Computed values

At the PET-OMAD-S (machine-learned potential) level, tetragonal Zn2TeS [P-4m2] shows a unit cell volume of 93.49 Å³ and a number of formula units Z of 1.